First-principles data

When MgSiO3 (magnesium metasilicate) (space group Pm-3m, no. 221) is calculated with r2SCAN, the magnetic moment per atom is 0.00 μB/atom.